When Mg2ScPaN4 (#10) is calculated with HSE06, the calculated band gap is 2.60 eV.

When IrF3 (#167) is calculated with r²SCAN (remark: without LO-TO splitting), the ω_max(Γ) is 585 cm-1.

When CaLa2Mg2 (#63) is calculated with r²SCAN, the plasma frequency ω_p is 2.19 eV, the root-mean-square Fermi velocity is 2.41 ×10⁵ m/s, the ρ_0λ product is 27.4 ×10⁻¹⁶ Ω m², the smallest intraband plasma frequency is 1.75 eV, the max. plasma freq. is 2.56 eV and the ρλ product along the best axis is 21.7 ×10⁻¹⁶ Ω m².

When MoAl3Cu2 (#123) is calculated with PBEsol, the lowest optical phonon frequency at Γ (imaginary shown as negative) is 80.52 cm-1.

When R-3m BaSiF6(11-20) on Fm-3m NaH(100) is calculated with r2SCAN+rVV10 with HSE06 band edges, the VBO (BaSiF6 relative to NaH) is -5.01 eV and the CBO (BaSiF6 relative to NaH) is 0.41 eV.

We ran r²SCAN on HfTaC2 (#141) and found that its formation energy is -0.92 eV atom⁻¹.

We ran r2SCAN+U on Mn3TiO8 (#186) (at T = 300 K) and found that its single-grain lattice thermal conductivity κ_l (a axis, 100 nm grain) is 11 W m⁻¹ K⁻¹, its b-axis lattice thermal conductivity of a single 100 nm grain is 11 W m⁻¹ K⁻¹ and its phonon thermal conductivity in the c direction inside one 100 nm grain is 7.1 W m⁻¹ K⁻¹.

When Ta2MoW2CrN6 (#12) is calculated with r²SCAN, the density of states within about 0.4 eV of the Fermi energy is 0.386 states/eV per atom and the excess enthalpy over a mechanical mixture of C2/m Ta2Mo3CrN6 and C2/m Ta2W3CrN6 is 3.668 meV atom⁻¹.